Calculated properties

At the r²SCAN level, La3SbO7 (P-1) shows a bulk modulus of 142 GPa.